Simulation summary

## rhombohedral La₂InTe (R3̄m, No. 166)
hybrid DFT (HSE06) results
remark: doubtful: it includes the strain energy of another functional's geometry
energy relative to the Cmcm structure: 90.30 meV/atom